Calculated properties

NaCl-type GdN was studied in r2SCAN, harmonic, where its ratio of upper to lower edge energy of the lowest-energy phonon gap with the r2SCAN meta-GGA (taken as 1 if gapless) equals 1, its zero-point energy (r2SCAN) equals 46.5 meV atom⁻¹ and its harmonic vibrational entropy at 298 K from r2SCAN equals 52.6 J/(mol K).